We ran r2SCAN on Y2NiRh4B4 (Fmmm) and found that its reflectance (450 nm) is 42 %, its reflectance (550 nm) is 52 %, its reflectance (633 nm) is 54 % and its reflectance (650 nm) is 54 %.
When LaMnNiSi2 (I-4m2, tetragonal) is calculated with r2SCAN, the mean spins with what they induce (Mn) is 3.99 μB.
When MoPd3(100) (I4/mmm, tetragonal) (slab thickness = 3.8 Å) is calculated with r2SCAN, the mean distance to the nearest neighbour is 2.580 Å, the distance between the film's outermost nuclei is 2.570 Å and the shortest distance between two atoms is 2.542 Å.
When K2VO(P2O7) (P212121, orthorhombic) is calculated with r²SCAN+U, the swelling on filling with Li is 5.1 %, the mean voltage on filling with Li is 1.60 V, the energy above rivals once filled with Li is 103 meV per atom and the mean binding energy of Li in the voids is 1.60 eV.
When shandite Co3InSnS2 (600 K) is calculated with r2SCAN, the cubic forces at classical thermal displacements percent of harmonic is 24, the four phonon percent of heat carrying phonons scattering is 19 and the tunnelling percent of conductivity is 8.
When ZnGeAs2 (P-4m2) is calculated with r²SCAN with spin–orbit coupling (remark: The undoped crystal's own electrons and holes change the coefficient by 10 μV/K or more up to 10²⁰ per cm³ at 300 K, up to 10²⁰ at 600 K and up to 10²⁰ at 900 K, and the second set's often at heavier doping and lower temperature too. Those values, of which some even have their sign reversed, hang on the overlap, and on giving electrons and holes the same relaxation time. r2SCAN can close a real gap), the undoped conductivity over relaxation time (300 K) is 9.3 ×10¹⁸ per Ω m s, the undoped conductivity over relaxation time (600 K) is 12 ×10¹⁸ per Ω m s and the undoped conductivity over relaxation time (900 K) is 16 ×10¹⁸ per Ω m s.
When MgWO4 (C2/c) is calculated with r²SCAN+rVV10, the nearest neighbours (W–O) is 1.75 Å and the nearest neighbours (Mg–O) is 2.02 Å.
We ran r2SCAN on ScIrZn2 (Pmmn, orthorhombic) and found that its plasma frequency is 4.17 eV, its rms Fermi velocity is 4.79 ×10⁵ m/s, its resistivity times mean free path is 15.2 ×10⁻¹⁶ Ω m², its lowest plasma frequency is 3.99 eV, its highest plasma frequency is 4.29 eV and its resistivity times mean free path along best axis is 14.3 ×10⁻¹⁶ Ω m².